Calculated properties

We ran r²SCAN on Cu4YLa [Immm] and found that its interband ε2 (0.5 eV) is 94, its interband ε2 (0.75 eV) is 76, its interband ε2 (1 eV) is 46, its interband ε2 (1.25 eV) is 30, its interband ε2 (1.5 eV) is 19 and its interband ε2 (2 eV) is 7.2.
When Co2CuSe4 [C2/m] is calculated with r²SCAN, the interband ε2 (3 eV) is 8.8 and the interband ε2 (5 eV) is 6.1.
We ran r²SCAN on Ti4NiSi [P4/mcc] and found that its interband ε2 (3 eV) is 16 and its interband ε2 (5 eV) is 8.3.
When Nb2HfScC4 [R3m] is calculated with r²SCAN, the interband ε2 (0.5 eV) is 37, the interband ε2 (0.75 eV) is 31, the interband ε2 (1 eV) is 20, the interband ε2 (1.25 eV) is 15, the interband ε2 (1.5 eV) is 15 and the interband ε2 (2 eV) is 16.